Simulation summary

compound; space group; system; theory; result
BiAl2S4; P4/nnc; S vacancy; HSE; "(2+/0) thermodynamic transition level above the valence band edge 1.74 eV; (2+/0) thermodynamic transition level below the conduction band edge 1.64 eV; (0/-) thermodynamic transition level above the valence band edge 2.54 eV; (0/-) thermodynamic transition level below the conduction band edge 0.83 eV"
Sc5SeS4; R-3m; -; r²SCAN; "principal component of the electric field gradient at the selenium site 3.43 ×10²¹ V/m²; Se quadrupolar asymmetry parameter ηQ 0.00"